Calculated properties

Within r²SCAN+rVV10, rubidium gold telluride (RbAu3Te2) (No. 164) is found to have a magnetic moment of 0.00 μB/formula unit.
BeGa2I4 (P21) was studied in r²SCAN+rVV10, where its magnetic moment equals 0.00 μB/formula unit.
cobalt aluminum chromium nitride (CoAlCr2N4) (No. 166) was studied in DFT-r2SCAN, where its magnetic moment equals 0.00 μB/formula unit.
Within r²SCAN+U, Fe4Mo3O15 (P3) (remark: the magnetic order is undecided) is found to have a magnetic moment of 0.00 μB/formula unit.